DFT results

rhombohedral Zn5TeSe4 (space group R3m) by r2SCAN meta-GGA -> mean longitudinal polar phonon 29 meV
hexagonal Hg6BaNa (space group P-6m2) by r2SCAN meta-GGA (remark: with spin-orbit coupling) -> energy above competing phases 47 meV/atom
beta-Ga2O3 (space group C2/m), S on O's site next to S on O's site by PBE0 (remark: S_O–S_O(+4) may not be converged; the host may rearrange around S_O–S_O(+4)) -> binding energy (positive if they attract) (S_O(+2) + S_O(+2) → S_O–S_O(+4)) -0.63 eV
SrAu2Ge2 (space group I4/mmm), (001) surface, ending in Sr over Ge by r2SCAN meta-GGA -> work function 2.13 eV
trigonal V2SnS5Te (space group P3m1), +1.5% isotropic strain within the (0001) plane by r2SCAN+D3(BJ) -> net magnetic moment 0.22 μB per atom
monoclinic RhYLa2O6 (space group P21/c), antisite rhodium on the yttrium sublattice by DD-RSH-CAM -> transition level above valence band (0/-1) 2.64 eV, transition level below conduction band (0/-1) 2.30 eV, transition level above valence band (-1/-2) 3.07 eV, transition level below conduction band (-1/-2) 1.88 eV
BaPtSn2Ge (space group I4mm) by r2SCAN meta-GGA -> field gradient Vzz (Ge) -7.88 ×10²¹ V/m², field gradient's asymmetry (Ge) 0.00, quadrupole coupling size (Ge) 37.3 MHz, highest NQR line (Ge) 6.22 MHz
monoclinic ScYF6 (space group P21/m) by r2SCAN meta-GGA -> density 4.50 g/cm³, energy above competing phases 28 meV/atom, cohesive energy 6.02 eV/atom
SrBe2F6 (space group C2/c) by r2SCAN meta-GGA -> electrons per atom (filled shells, F 2p) 5.7, band centre from the valence band top (filled shells, F 2p) -1.98 eV
monoclinic ZrO2 (space group P21/c), interstitial gallium diffusion, monoclinic, singly positive by HSE06 hybrid DFT -> migration barrier (along [1 0 1]) 2.56 eV
orthorhombic In4Au4Ca3 (space group Immm) by r2SCAN meta-GGA -> plasma frequency 4.26 eV, rms Fermi velocity 6.11 ×10⁵ m/s, resistivity times mean free path 18.6 ×10⁻¹⁶ Ω m², lowest plasma frequency 3.73 eV, highest plasma frequency 4.60 eV, resistivity times mean free path along best axis 16.6 ×10⁻¹⁶ Ω m²
orthorhombic IrNdGe (space group Pnma) by r2SCAN meta-GGA -> plasma energy (a) 3.6 eV, plasma energy (b) 4.2 eV, plasma energy (c) 3.2 eV
URuSb (space group P-62m) by r2SCAN meta-GGA (remark: the magnetic order is undecided) -> largest atomic moment 2.19 μB, magnetisation 0.41 T, size of the spin polarisation at Fermi level 70 %, lead of parallel spins over the best other order 4 meV per magnetic atom
tetragonal BiPd6Cr (space group P4/mmm) by r2SCAN meta-GGA -> quadrupole coupling size (Bi) 26.8 MHz, highest NQR line (Bi) 4.46 MHz
orthorhombic TiMgN2 (space group Pnma) by r2SCAN meta-GGA -> elastic constant (C11) 243 GPa, elastic constant (C12) 91.2 GPa, elastic constant (C13) 169 GPa, elastic constant (C22) 354 GPa, elastic constant (C23) 102 GPa, elastic constant (C33) 247 GPa
BaCuZnSi2 (space group I-4m2) by r2SCAN meta-GGA -> interband ε2 (3 eV) 16, interband ε2 (5 eV) 8.3
tetragonal NiNb2 (space group I4/mcm) by r2SCAN meta-GGA -> net magnetic moment 0.00 μB per atom
Sr4Rh3Zn (space group Pmm2) by r2SCAN meta-GGA -> bulk modulus 41 GPa
rhombohedral CdCs4As2 (space group R-3m) by DFT (PBEsol) -> mean electron effective mass 0.27 electron masses
orthorhombic WTa3 (space group Immm) by WC -> density of states within about 0.2 eV of the Fermi level 0.941 states/eV per atom, mean Fermi velocity 5.007 10⁵ m/s
tetragonal Pd9RhFe2 (space group P4/mmm) by r2SCAN meta-GGA -> nearest neighbours (Fe–Pd) 2.71 Å, nearest neighbours (Pd–Pd) 2.72 Å, nearest neighbours (Rh–Pd) 2.74 Å
tetragonal HfZnN2 (space group I-42d), mobile electrons by HSE06 with spin–orbit coupling -> Seebeck coefficient at 600 K (doping 1e+18 per cm³) -520 μV/K, Seebeck coefficient at 600 K (doping 1e+19 per cm³) -324 μV/K, Seebeck coefficient at 600 K (doping 1e+20 per cm³) -145 μV/K
C18H20CuN2O10S2 (space group P-1) by r2SCAN+rVV10 -> electrons per atom (filled shells, N 2p) 3.3, band centre from the valence band top (filled shells, N 2p) -5.30 eV, electrons per atom (filled shells, H 1s) 0.6, band centre from the valence band top (filled shells, H 1s) -5.95 eV, electrons per atom (filled shells, Cu 3d) 9.2, band centre from the valence band top (filled shells, Cu 3d) -2.42 eV
monoclinic NiSeO4·H2O (space group C2/c) by r2SCAN+U (remark: without LO-TO splitting) -> highest zone-center phonon frequency 3237 cm⁻¹